DFT results

* ScZr2NiIr2Al3 [Amm2]: DFT-r2SCAN electric field gradient Vzz at Sc 2.62 ×10²¹ V/m², asymmetry parameter of the electric field gradient at Sc 0.17, magnitude of the Sc quadrupole coupling constant 14.0 MHz, highest ν_NQR(Sc) 2.98 MHz, electric field gradient Vzz at Zr 6.10 ×10²¹ V/m², asymmetry parameter of the electric field gradient at Zr 0.60
* orthorhombic CuNiCoS₄ [Imma, #74]: DFT-r2SCAN electric field gradient Vzz at Cu -0.18 ×10²¹ V/m², asymmetry parameter of the electric field gradient at Cu 0.90, magnitude of the Cu quadrupole coupling constant 0.938 MHz, highest ν_NQR(Cu) 0.528 MHz, electric field gradient Vzz at Ni -2.47 ×10²¹ V/m², asymmetry parameter of the electric field gradient at Ni 0.03
* orthorhombic SrTeS₃ [Pna2₁, #33]: r2SCAN+rVV10 electric field gradient Vzz at Sr -2.73 ×10²¹ V/m², asymmetry parameter of the electric field gradient at Sr 0.95, magnitude of the Sr quadrupole coupling constant 20.1 MHz, highest ν_NQR(Sr) 3.10 MHz, electric field gradient Vzz at Te -30.3 ×10²¹ V/m², asymmetry parameter of the electric field gradient at Te 0.08
* EuHBr [P4/nmm]: DFT-r2SCAN electric field gradient Vzz at Eu 5.01 ×10²¹ V/m², asymmetry parameter of the electric field gradient at Eu 0.00, magnitude of the Eu quadrupole coupling constant 109 MHz, highest ν_NQR(Eu) 32.8 MHz, electric field gradient Vzz at H -0.016 ×10²¹ V/m², asymmetry parameter of the electric field gradient at H 0.00
* monoclinic BaPb₂TeO₆ [P2₁/c, #14]: DFT-r2SCAN electric field gradient Vzz at Te 6.86 ×10²¹ V/m², asymmetry parameter of the electric field gradient at Te 0.54
* MgNb4Ir5 [P4/mmm]: DFT-r2SCAN electric field gradient Vzz at Mg -0.02 ×10²¹ V/m²
* trigonal CaCdSnCl₆ [P3̄1c, #163]: r2SCAN+rVV10 electric field gradient Vzz at Ca 0.50 ×10²¹ V/m², asymmetry parameter of the electric field gradient at Ca 0.00, magnitude of the Ca quadrupole coupling constant 0.494 MHz, highest ν_NQR(Ca) 0.106 MHz, electric field gradient Vzz at Cd 0.30 ×10²¹ V/m², asymmetry parameter of the electric field gradient at Cd 0.00
* Sc6CoRu [I4/mmm]: DFT-r2SCAN electric field gradient Vzz at Co 1.28 ×10²¹ V/m², asymmetry parameter of the electric field gradient at Co 0.00, magnitude of the Co quadrupole coupling constant 13.0 MHz, highest ν_NQR(Co) 2.79 MHz, electric field gradient Vzz at Ru 0.69 ×10²¹ V/m², asymmetry parameter of the electric field gradient at Ru 0.00